{"formula": "LaPtIn", "sg": "#189", "xc": "r²SCAN", "a-axis resistivity at room temperature [micro-ohm cm]": 87, "c-axis resistivity at room temperature [micro-ohm cm]": 48}
{"formula": "Sr₄RhZn₃", "sg": "#25", "xc": "r²SCAN", "a-axis resistivity at room temperature [micro-ohm cm]": 24, "ρ_b(300 K) [micro-ohm cm]": 49, "c-axis resistivity at room temperature [micro-ohm cm]": 120}
{"formula": "CaZnSn", "sg": "P63mc", "xc": "r²SCAN", "a-axis resistivity at room temperature [micro-ohm cm]": 32, "c-axis resistivity at room temperature [micro-ohm cm]": 62}
{"formula": "LaFe4Al8", "sg": "I4/mmm", "xc": "PBEsol", "a-axis resistivity at room temperature [micro-ohm cm]": 44, "ρ_b(300 K) [micro-ohm cm]": 56, "c-axis resistivity at room temperature [micro-ohm cm]": 77}
{"formula": "Y₂PS", "sg": "#166", "xc": "r²SCAN", "a-axis resistivity at room temperature [micro-ohm cm]": 14, "c-axis resistivity at room temperature [micro-ohm cm]": 16}
{"formula": "orthorhombic calcium ferrate(IV)", "xc": "PBEsol", "a-axis resistivity at room temperature [micro-ohm cm]": 33, "ρ_b(300 K) [micro-ohm cm]": 32, "c-axis resistivity at room temperature [micro-ohm cm]": 34}